{"formula": "CaPu2Te4", "sg": "I-42d, tetragonal", "xc": "r2SCAN+rVV10", "ΔEf [eV/atom]": -1.55}
{"formula": "InOsO4", "sg": "P2_1/c, monoclinic", "xc": "r²SCAN", "ΔEf [eV/atom]": -1.41}
{"formula": "aluminum vanadate (AlVO4)", "sg": "P2/c, monoclinic", "xc": "GGA-PBEsol", "ΔEf [eV/atom]": -2.63}
{"formula": "magnesium plumbide (Mg2Pb)", "sg": "Fm-3m, cubic", "xc": "PET-OMat-S (machine-learned potential)", "ΔEf [eV/atom]": -0.04, "lab value": "formation enthalpy -52.72 kJ/mol"}
{"formula": "ScAgCuGa", "sg": "F-43m, cubic", "xc": "DFT-LDA", "remark": "doubtful: it includes the strain energy of another functional's geometry", "ΔEf [eV/atom]": -0.35}
{"formula": "K2HSeI", "sg": "P21/m", "xc": "PET-OMAD-S+D3(BJ) (machine-learned potential)", "ΔEf [eV/atom]": -1.13}
{"formula": "RaCo2F6", "sg": "Fm-3m, cubic", "xc": "HSE", "ΔEf [eV/atom]": -2.96}
{"formula": "Sc2InGaS6", "sg": "Pm", "xc": "rev-vdW-DF2", "ΔEf [eV/atom]": -1.34}
{"formula": "TiCu2Pt", "sg": "P4/mmm, tetragonal", "xc": "r2SCAN-L", "remark": "doubtful: it includes the strain energy of another functional's geometry", "ΔEf [eV/atom]": -0.28}
{"formula": "C1b MnCoSb", "xc": "r²SCAN", "ΔEf [eV/atom]": -0.14}
{"formula": "WAuNi2", "sg": "I-4m2, tetragonal", "xc": "GGA-PBEsol", "ΔEf [eV/atom]": 0.15}
{"formula": "Ba3FeWN5", "sg": "Pnnm, orthorhombic", "xc": "r²SCAN", "ΔEf [eV/atom]": -0.92}
{"formula": "BiFe3O6", "sg": "Pna2_1, orthorhombic", "xc": "r2SCAN+U+rVV10", "ΔEf [eV/atom]": -1.58}
{"formula": "Y2Sc2Si2O", "sg": "I4/mmm, tetragonal", "xc": "r²SCAN", "ΔEf [eV/atom]": -1.55}
{"formula": "LiCuN", "sg": "Pmn2_1, orthorhombic", "xc": "GGA-PBEsol", "ΔEf [eV/atom]": -0.04}
{"formula": "Cu3Li", "sg": "Pm-3m, cubic", "xc": "r²SCAN", "ΔEf [eV/atom]": -0.01}
{"formula": "Cu2AlS3", "sg": "Cc", "xc": "r2SCAN+rVV10", "ΔEf [eV/atom]": -0.74}
{"formula": "calcite-type zinc carbonate", "xc": "LAK", "ΔEf [eV/atom]": -1.64, "lab value": "formation enthalpy -812.78 kJ/mol (smithsonite, 298 K)"}
{"formula": "BaZnOSe", "sg": "Cmcm, orthorhombic", "xc": "r²SCAN", "ΔEf [eV/atom]": -1.99}
{"formula": "Ge4Se9", "sg": "Pca2_1, orthorhombic", "xc": "r2SCAN+rVV10", "ΔEf [eV/atom]": -0.27}
{"formula": "TiV7O12", "sg": "P1, triclinic", "xc": "r²SCAN", "ΔEf [eV/atom]": -2.74}
{"formula": "Ni3Au2AgBi2", "sg": "Amm2, orthorhombic", "xc": "r²SCAN", "ΔEf [eV/atom]": 0.26}
{"formula": "Co2PtAl3", "sg": "P4/mmm, tetragonal", "xc": "SevenNet-l3i5 (machine-learned potential)", "ΔEf [eV/atom]": -0.75}
{"formula": "TiCu2Ga", "sg": "Fm-3m, cubic", "xc": "r2SCAN+SOC", "ΔEf [eV/atom]": -0.27}